Calculated properties

We ran r2SCAN+SOC on YTi2Rh3 in P4/mmm and found that its volume of the unit cell is 98.84 Å³, its number of atoms in the cell is 6 and its volume per atom is 16.47 Å³.